Computed values

MACE-MPA-0 (machine-learned potential) run on Fe4CoNi (Amm2) finished: conventional cell volume = 141.1 Å³, number of atoms in the cell = 12, volume per atom = 11.75 Å³
r2SCAN run on CuInS₂ (R3m, No. 160) finished: conventional cell volume (hexagonal axes) = 235.3 Å³, number of atoms in the cell = 12, volume per atom = 19.61 Å³
rMS-RPBEl run on BeZnSeTe (Pmm2) finished: conventional cell volume (4 atoms) = 92.24 Å³, volume per atom = 23.06 Å³
r2SCAN+D3(BJ)-ATM run on C4H9NO2Te (P-1) finished: conventional cell volume = 330.9 Å³, number of atoms in the cell = 34, volume per atom = 9.732 Å³
PBEsol run on Li₂ZrF₆ (P3̄1m, No. 162) finished: conventional cell volume = 99.08 Å³, number of formula units Z = 1
r2SCAN run on Nb6RuIr (Pm-3) finished: conventional cell volume (Z = 1) = 136.1 Å³, volume per atom = 17.01 Å³
SevenNet-l3i5 (machine-learned potential) run on chalcopyrite AgInSe₂ (I4̄2d, No. 122) finished: conventional cell volume = 464.7 Å³, number of formula units Z = 4
PET-OMat-S (machine-learned potential) run on InAl₃GaSb₅ (Pm, No. 6) finished: conventional cell volume = 627.8 Å³, number of formula units Z = 2